First-principles data

MS2 run on α-Li2IrO3 (C2/m) (remark: the same as without the splitting, since it is a metal in MS2) finished: maximum phonon frequency at Γ with the non-analytical term correction = 627 cm-1